Q: What does r2SCAN+rVV10 give for InAlP$_2$ (space group Cm, #8)?
A: The unit cell volume is 547.2 Å³ and the number of formula units Z is 6.

Q: What does PET-OMat-S (machine-learned potential) give for ZrAu$_2$Al$_2$ (space group P4/nmm, #129)?
A: The unit cell volume (10 atoms) is 185.0 Å³.

Q: What does DFT (PBEsol) give for Nb2AlC MAX phase (space group P63/mmc)?
A: The unit cell volume (8 atoms) is 114.5 Å³.

Task: estimate the r2SCAN meta-GGA result for WIr2 (space group Pnma).
Answer: unit cell volume (Z = 4) 175.3 Å³